| Crystal | Symmetry | Functional | Result |
|---|---|---|---|
| MnAuZn4 | P6/mmm | r²SCAN | conventional cell volume (Z = 1) 87.78 Å³; volume per atom 14.63 Å³ |
| MoCu3 | Pm-3n | EAM (force field) | conventional cell volume (Z = 2) 107.7 Å³ |